First-principles data

HfCoIr (Imma)
functional: r²SCAN
states at the Fermi level: 0.47 per eV per atom

AuRb₅O (#15)
functional: r²SCAN
states at the Fermi level: 0.38 per eV per atom

MgPdPtGa (F-43m)
functional: r²SCAN
states at the Fermi level: 0.38 per eV per atom

In₆BaGe₂ (#123)
functional: r²SCAN
states at the Fermi level: 0.48 per eV per atom

Rh₂YGe₂ (#139)
functional: r²SCAN
states at the Fermi level: 0.48 per eV per atom

Ni7GeSb2 (I4/mmm)
functional: r²SCAN
states at the Fermi level: 0.29 per eV per atom

Ga₂Pt₂Ca (#139)
functional: r²SCAN
states at the Fermi level: 0.33 per eV per atom

MnCo5 (P-62m)
functional: r²SCAN
states at the Fermi level: 0.71 per eV per atom

Hg₅Na (#65)
functional: r²SCAN
states at the Fermi level: 0.34 per eV per atom

Al₂GaTi₉ (#123)
functional: r²SCAN
states at the Fermi level: 0.88 per eV per atom

Co3Ni12Pt (P4/mmm)
functional: r²SCAN
states at the Fermi level: 1.09 per eV per atom

Pd₂SrF₁₁ (#140)
functional: r²SCAN
states at the Fermi level: 0.71 per eV per atom